Simulation summary

CdGe2I6 (No. 12) was studied in r²SCAN+rVV10, where its unit cell volume equals 643.9 Å³ and its number of atoms in the cell equals 18.
Within rev-vdW-DF2, Bi2SSeTe (No. 11) is found to have a conventional cell volume of 304.5 Å³ and a number of atoms in the cell of 10.
AgBi2ClS3 (No. 11) was studied in DFT (PBEsol), where its unit cell volume (14 atoms) equals 315.6 Å³ and its volume per atom equals 22.54 Å³.
Within r2SCAN meta-GGA, KS4Tc (No. 88) is found to have a unit cell volume of 693.7 Å³, a number of atoms in the cell of 24 and a volume per atom of 28.90 Å³.
Within DFT (PBE), titanium arsenide (No. 225) is found to have a unit cell volume (8 atoms) of 139.8 Å³.
Within r2SCAN meta-GGA, Ca2CuF6 (No. 64) is found to have a unit cell volume (36 atoms) of 461.9 Å³ and a volume per atom of 12.83 Å³.
B3CoHf (No. 63) was studied in r2SCAN meta-GGA, where its unit-cell volume (Z = 4) equals 181.6 Å³ and its volume per atom equals 9.081 Å³.
Within DFT-LDA, B4Co2Mn (No. 71) is found to have a volume of the conventional unit cell of 101.8 Å³ and a number of formula units Z of 2.
Within r2SCAN meta-GGA, LaNRu2Sn (No. 63) is found to have a unit cell volume (Z = 4) of 363.8 Å³.
Cu5Rh (No. 123) was studied in r²SCAN+rVV10, where its unit cell volume (6 atoms) equals 70.61 Å³.
Within r2SCAN meta-GGA, Fe3Mg2P (No. 166) is found to have a volume of the unit cell (hexagonal axes, Z = 3) of 244.4 Å³.
KLiMgTe2 (No. 119) was studied in HSE06 hybrid DFT, where its volume of the conventional unit cell (Z = 2) equals 311.1 Å³ and its volume per atom equals 31.11 Å³.
Hf3InN4 (No. 221) was studied in PET-OMat-S (machine-learned potential), where its unit cell volume (Z = 1) equals 96.64 Å³.
Within r2SCAN meta-GGA, Cd2SSe (No. 156) is found to have a unit-cell volume of 108.8 Å³ and a number of formula units Z of 1.
ordered Sn0.25Si0.75 (No. 115) was studied in DFT-LDA, where its volume of the unit cell equals 90.98 Å³ and its number of atoms in the cell equals 4.
Ge (R-3m) was studied in PET-OMat-S (machine-learned potential), where its volume of the conventional unit cell (hexagonal axes) equals 59.16 Å³ and its number of atoms in the cell equals 3.